First-principles data

Formula & Symmetry & Case & Method & Remark & Result \\
\hline
I4/mmm SrGa$_{4}$(101) on R$\bar{3}$c AlF$_{3}$(11$\bar{2}$0) & - & - & r2SCAN+rVV10 & - & minimum interfacial distance 2.35 Å; interfacial dipole -2.60 eV \\
La$_{2}$AgZn$_{3}$ & Cm & - & AM05 & - & density of states N(E) averaged over approximately E$_{F}$ ± 0.2 eV 0.859 states/eV per atom \\
KLi3GeO4 & P-1 & - & DFT-r2SCAN & - & mean K Bader volume 16.8 Å³; mean Li Bader volume 3.1 Å³; mean Ge Bader volume 7.9 Å³; mean O Bader volume 17.1 Å³ \\
Rb$_{2}$NbF$_{6}$ & P$\bar{3}$m1 & (10$\bar{1}$0)-oriented surface, RbF-terminated, with 2 F beneath & DFT-r2SCAN & - & specific surface energy 0.23 J/m^2 \\
Sr$_{6}$MgW$_{4}$O$_{18}$ & P1 & - & r2SCAN+U & - & bulk modulus 88 GPa \\
Fe$_{3}$Pd$_{4}$Si & I4/mmm & - & PET-OMat-S (machine-learned potential) & not the ground state & cell volume per atom 13.8 Å3/atom \\
Lu$_{2}$P$_{3}$N$_{7}$ & P$\bar{4}$2$_{1}$m & - & HSEsol & - & magnetization M 0.00 μB/atom \\
α-cerium sesquisulfide & - & evaluated at temperature T = 300 K & DFT-r2SCAN & - & median mean free path of heat carriers 19 nm; median speed of heat-carrying phonons 2.4 km/s; median phonon lifetime (heat-carrying modes) 7.7 ps \\